Calculated properties

crystal  space group  case  functional  work function [eV]  measured
EuCu4Al8  I4/mmm, #139  (101) surface, Al-terminated, with EuCu2Al2 beneath  r2SCAN  3.98  -
C14 Laves phase Mg2Cu3Si  -  (10-11) surface, terminated by half a plane of MgCu, with Mg beneath  r2SCAN  3.74  -
L10 TiAl  -  (101) surface  r2SCAN  4.36  -
Hf4TlN2  Cmcm, #63  (110) surface  r2SCAN  3.58  -
VCoSi  Pnma, #62  (001) surface, d_slab = 10.1 Å  PBEsol  4.40  -
Ga  Cmce  (110) surface  r2SCAN  4.44  Ga (Cmce): work function 4.12 eV (photoelectric)
SrPt2In3  Cmcm, #63  (110) surface, d_slab = 6.7 Å  HSE06  2.33  -
Dy2Co7B3  P6/mmm  (10-11) surface, ending in Dy over CoB and 3 Co  r2SCAN  3.74  -